First-principles data

Within MACE-MPA-0 (machine-learned potential), Li2KCsO2 (Cm) is found to have a volume of the unit cell of 228.0 Å³ and a number of formula units Z of 2.
Within r2SCAN+rVV10, Sc2S3 (P21/m) is found to have a cell volume V (Z = 14) of 1469 Å³.
Within DFT-PBEsol, ZnRu2Y2 (Immm) is found to have a unit cell volume of 193.0 Å³ and a number of atoms in the cell of 10.
Ga3Ir2Ti3 (P-62m) was studied in DFT-r2SCAN, where its volume of the unit cell equals 125.8 Å³ and its number of formula units Z equals 1.
Within DFT-PBEsol, K2NiF4-type CrSr2O4 is found to have a cell volume V (Z = 2) of 177.5 Å³.
RuMo2Si2 (C2/m) was studied in DFT-PBEsol, where its unit cell volume (Z = 4) equals 280.2 Å³.
Ca4GeP (P4/mmm) was studied in DFT-PBEsol, where its unit cell volume equals 166.2 Å³ and its number of atoms in the cell equals 6.
Within DFT (LDA), wurtzite indium arsenide (P63mc) is found to have a volume of the unit cell (Z = 2) of 109.4 Å³ and a volume per atom of 27.34 Å³.
molybdenum triselenide (P1) was studied in r2SCAN+rVV10, where its conventional cell volume equals 1629 Å³ and its number of formula units Z equals 18.
GaInN2 (R-3m) was studied in PET-OMAD-S+D3(BJ) (machine-learned potential), where its cell volume V (hexagonal axes) equals 129.2 Å³, its number of formula units Z equals 3 and its volume per atom equals 10.77 Å³.
Within PET-MAD-S 1.6 (machine-learned potential), Al4P3Sb (R3m) is found to have a volume of the unit cell (hexagonal axes) of 540.8 Å³ and a number of atoms in the cell of 24.
Sc3AlN4 (I4/mmm) was studied in PET-OMat-S (machine-learned potential), where its unit cell volume equals 174.2 Å³, its number of formula units Z equals 2 and its volume per atom equals 10.89 Å³.
AlZnNi (Imma) was studied in DFT-HSE06, where its unit cell volume equals 178.8 Å³ and its number of formula units Z equals 4.
Within DFT-PBE, LiMgPtSb (F-43m) is found to have a volume of the unit cell (16 atoms) of 279.5 Å³ and a volume per atom of 17.47 Å³.
Within DFT-r2SCAN, Co4MoHf (F-43m) is found to have a conventional cell volume (Z = 4) of 314.4 Å³.
Ni2GaAl (Fm-3m) was studied in DFT-PBEsol, where its unit cell volume equals 188.2 Å³ and its number of formula units Z equals 4.
Within DFT-r2SCAN, GaMg2AsN4 (Pmn21) is found to have a volume of the conventional unit cell (16 atoms) of 188.3 Å³.
Within PET-OMAD-S+D3(BJ) (machine-learned potential), AlGa2NAs2 (I-4m2) is found to have a unit cell volume of 214.8 Å³ and a number of atoms in the cell of 12.
inverse perovskite InTi3C was studied in DFT (LDA), where its unit-cell volume equals 72.11 Å³ and its number of atoms in the cell equals 5.
Within r2SCAN+rVV10, ScCaCs2I6 (P63/mmc) is found to have a cell volume of 1713 Å³ and a number of atoms in the cell of 40.
CuMo2 (I4/mmm) was studied in TPSS, where its unit cell volume equals 87.29 Å³ and its number of atoms in the cell equals 6.
Ge3SiO8 (Cmmm) was studied in DFT-PBE, where its conventional cell volume equals 223.1 Å³ and its number of formula units Z equals 2.
Bi3Ca (I4/mmm) was studied in DFT-r2SCAN, where its unit cell volume (Z = 2) equals 247.4 Å³ and its volume per atom equals 30.92 Å³.
Within r2SCAN+rVV10, PbPtLi2 (F-43m) is found to have a cell volume V (16 atoms) of 265.6 Å³ and a volume per atom of 16.60 Å³.
strontium tetraborate (Pmn21) was studied in revPBE, where its unit cell volume (Z = 2) equals 211.7 Å³ and its volume per atom equals 8.820 Å³.
In4CdRh6Mn (Cmmm) was studied in PET-OMat-S (machine-learned potential), where its cell volume V equals 394.9 Å³ and its number of formula units Z equals 2.
VTlAgF6 (F-43m) was studied in DFT-PBEsol, where its volume of the unit cell (Z = 4) equals 608.1 Å³.
Zn2Ni4Sc (P42/mnm) was studied in DFT-r2SCAN, where its volume of the conventional unit cell (14 atoms) equals 182.4 Å³.
Within DFT-r2SCAN, Bi2Cs3F9 (P321) is found to have a unit cell volume of 351.1 Å³, a number of formula units Z of 1 and a volume per atom of 25.08 Å³.
Within DFT-r2SCAN, Zr2Hf (Cmcm) is found to have a unit cell volume of 277.4 Å³ and a number of formula units Z of 4.
silica (P6222) was studied in Vashishta (force field), where its unit-cell volume (Z = 3) equals 119.9 Å³.
Within DFT-HSE06, inverse spinel magnesium ferrite (Imma) is found to have a unit-cell volume of 292.0 Å³ and a number of atoms in the cell of 28.